Calculated properties

| Compound | Symmetry | Case | Theory | Remark | Result |
|---|---|---|---|---|---|
| 2-MnP4 | P-1 | manganese monovacancy | r2SCAN with HSE06 band edges | further charges may be stable | N_unpaired (q = -1) 0.00; N_unpaired (q = -2) 1 |
| Mg2ZnSeS2 | Cmc21 | Ni on Mg's site | r2SCAN with HSE06 band edges | - | N_unpaired (q = +1) 3; N_unpaired (q = 0) 2; N_unpaired (q = -1) 1 |